DFT results

BaCuAgSb$_2$ in P4/nmm, #129 | r2SCAN+rVV10 | field gradient Vzz (Ba) 2.99 ×10²¹ V/m² | field gradient's asymmetry (Ba) 0.00 | quadrupole coupling size (Ba) 17.1 MHz | highest NQR line (Ba) 8.54 MHz | field gradient Vzz (Cu) -1.92 ×10²¹ V/m² | field gradient's asymmetry (Cu) 0.00
LaIn$_2$ in Imma, #74 | r2SCAN | field gradient Vzz (La) 1.27 ×10²¹ V/m² | field gradient's asymmetry (La) 0.61 | quadrupole coupling size (La) 6.32 MHz | highest NQR line (La) 1.30 MHz | field gradient Vzz (In) 7.46 ×10²¹ V/m² | field gradient's asymmetry (In) 0.29
InNbF$_6$ in R$\bar{3}$m, #166 | r2SCAN | field gradient Vzz (In) 2.15 ×10²¹ V/m² | field gradient's asymmetry (In) 0.00 | quadrupole coupling size (In) 40.2 MHz | highest NQR line (In) 6.70 MHz | field gradient Vzz (Nb) -1.90 ×10²¹ V/m² | field gradient's asymmetry (Nb) 0.00
C$_{12}$H$_{32}$Cl$_2$CuN$_4$O$_8$ in P$\bar{1}$, #2 | r2SCAN+rVV10 | field gradient Vzz (Cu) -2.89 ×10²¹ V/m² | field gradient's asymmetry (Cu) 0.87 | quadrupole coupling size (Cu) 15.4 MHz | highest NQR line (Cu) 8.59 MHz | field gradient Vzz (Cl) -0.21 ×10²¹ V/m² | field gradient's asymmetry (Cl) 0.75
RaCaOsO$_6$ in P312, #149 | r2SCAN | field gradient Vzz (O) -3.37 ×10²¹ V/m² | field gradient's asymmetry (O) 0.87 | quadrupole coupling size (O) 2.09 MHz | highest NQR line (O) 0.564 MHz
CaYAuGa in P4mm | r2SCAN | field gradient Vzz (Ga) -0.40 ×10²¹ V/m² | field gradient's asymmetry (Ga) 0.00 | quadrupole coupling size (Ga) 1.67 MHz | highest NQR line (Ga) 0.835 MHz
La$_2$MoN$_4$ in P2$_1$/c, #14 | r2SCAN | field gradient Vzz (Mo) -5.53 ×10²¹ V/m² | field gradient's asymmetry (Mo) 0.79 | quadrupole coupling size (Mo) 2.94 MHz | highest NQR line (Mo) 0.805 MHz
K$_2$PtTeS in Imm2, #44 | r2SCAN+rVV10 | field gradient Vzz (S) -9.57 ×10²¹ V/m² | field gradient's asymmetry (S) 0.59 | quadrupole coupling size (S) 16.1 MHz | highest NQR line (S) 8.49 MHz
HoB12 in Fm-3m | r2SCAN | field gradient Vzz (Ho) 0.00 ×10²¹ V/m² | field gradient Vzz (B) 1.14 ×10²¹ V/m² | field gradient's asymmetry (B) 0.91 | quadrupole coupling size (B) 1.12 MHz | highest NQR line (B) 0.633 MHz
CoPtGe$_2$ in Pmc2$_1$, #26 | r2SCAN | field gradient Vzz (Co) -1.84 ×10²¹ V/m² | field gradient's asymmetry (Co) 0.44 | quadrupole coupling size (Co) 18.7 MHz | highest NQR line (Co) 3.93 MHz
Sc8AsTe4Se3 in R-3m | r2SCAN | field gradient Vzz (As) -0.32 ×10²¹ V/m² | field gradient's asymmetry (As) 0.00 | quadrupole coupling size (As) 2.44 MHz | highest NQR line (As) 1.22 MHz | field gradient Vzz (Se) -2.00 ×10²¹ V/m² | field gradient's asymmetry (Se) 0.33
SrRh2Cu4 in I4/mmm | r2SCAN | field gradient Vzz (Sr) 0.51 ×10²¹ V/m² | field gradient's asymmetry (Sr) 0.00 | quadrupole coupling size (Sr) 3.74 MHz | highest NQR line (Sr) 0.623 MHz | field gradient Vzz (Rh) 4.71 ×10²¹ V/m² | field gradient's asymmetry (Rh) 0.00
RbNa2AuO2 in Pnnm | r2SCAN | field gradient Vzz (Rb) 8.02 ×10²¹ V/m² | field gradient's asymmetry (Rb) 0.28 | quadrupole coupling size (Rb) 25.9 MHz | highest NQR line (Rb) 13.1 MHz | field gradient Vzz (Na) 2.77 ×10²¹ V/m² | field gradient's asymmetry (Na) 0.19
PbCuPuS3 in P21/m | r2SCAN | field gradient Vzz (Pb) -10.2 ×10²¹ V/m² | field gradient's asymmetry (Pb) 0.32 | field gradient Vzz (Cu) -1.16 ×10²¹ V/m² | field gradient's asymmetry (Cu) 0.64 | quadrupole coupling size (Cu) 6.15 MHz | highest NQR line (Cu) 3.28 MHz
Fr$_2$TlAlCl$_6$ in Fm$\bar{3}$m, #225 | r2SCAN+rVV10 | field gradient Vzz (Fr) 0.00 ×10²¹ V/m² | field gradient Vzz (Tl) 0.00 ×10²¹ V/m² | field gradient Vzz (Al) 0.00 ×10²¹ V/m² | field gradient Vzz (Cl) 11.2 ×10²¹ V/m² | field gradient's asymmetry (Cl) 0.00 | quadrupole coupling size (Cl) 22.2 MHz
Chevrel-phase SrMo$_6$Se$_8$ | r2SCAN | field gradient Vzz (Sr) -5.25 ×10²¹ V/m² | field gradient's asymmetry (Sr) 0.00 | quadrupole coupling size (Sr) 38.7 MHz | highest NQR line (Sr) 6.45 MHz | field gradient Vzz (Mo) -3.13 ×10²¹ V/m² | field gradient's asymmetry (Mo) 0.36
HfTiZnIn in P4mm, #99 | r2SCAN | field gradient Vzz (Hf) 12.8 ×10²¹ V/m² | field gradient's asymmetry (Hf) 0.00 | quadrupole coupling size (Hf) 1046 MHz | highest NQR line (Hf) 224 MHz | field gradient Vzz (Ti) 0.84 ×10²¹ V/m² | field gradient's asymmetry (Ti) 0.00
Tl$_4$SClF in P2$_1$/m, #11 | r2SCAN+rVV10 | field gradient Vzz (S) -1.66 ×10²¹ V/m² | field gradient's asymmetry (S) 0.80 | quadrupole coupling size (S) 2.79 MHz | highest NQR line (S) 1.54 MHz | field gradient Vzz (Cl) -2.00 ×10²¹ V/m² | field gradient's asymmetry (Cl) 0.18
MnInAlS$_4$ in I$\bar{4}$, #82 | r2SCAN | field gradient Vzz (S) -7.95 ×10²¹ V/m² | field gradient's asymmetry (S) 0.84 | quadrupole coupling size (S) 13.3 MHz | highest NQR line (S) 7.42 MHz
Rb2CdP2Se6 in P21/c | r2SCAN+rVV10 | field gradient Vzz (Rb) -2.36 ×10²¹ V/m² | field gradient's asymmetry (Rb) 0.92 | quadrupole coupling size (Rb) 7.63 MHz | highest NQR line (Rb) 4.32 MHz | field gradient Vzz (Cd) 6.38 ×10²¹ V/m² | field gradient's asymmetry (Cd) 0.37
Ag$_2$HgSCl$_2$ in Cmc2$_1$, #36 | r2SCAN+rVV10 | field gradient Vzz (Cl) 2.82 ×10²¹ V/m² | field gradient's asymmetry (Cl) 0.78 | quadrupole coupling size (Cl) 5.58 MHz | highest NQR line (Cl) 3.06 MHz
BaPbI$_4$ in C2/m, #12 | r2SCAN+rVV10 | field gradient Vzz (Ba) 3.70 ×10²¹ V/m² | field gradient's asymmetry (Ba) 0.71 | quadrupole coupling size (Ba) 21.1 MHz | highest NQR line (Ba) 11.4 MHz | field gradient Vzz (Pb) 4.64 ×10²¹ V/m² | field gradient's asymmetry (Pb) 0.86
MgAu$_3$Al in Pmmm, #47 | r2SCAN | field gradient Vzz (Mg) 1.80 ×10²¹ V/m² | field gradient's asymmetry (Mg) 0.15 | quadrupole coupling size (Mg) 8.67 MHz | highest NQR line (Mg) 2.59 MHz | field gradient Vzz (Al) -0.68 ×10²¹ V/m² | field gradient's asymmetry (Al) 0.43
CaY2InN in P4/mmm | r2SCAN | field gradient Vzz (In) 2.67 ×10²¹ V/m² | field gradient's asymmetry (In) 0.00 | quadrupole coupling size (In) 49.9 MHz | highest NQR line (In) 8.31 MHz | field gradient Vzz (N) 0.31 ×10²¹ V/m² | field gradient's asymmetry (N) 0.00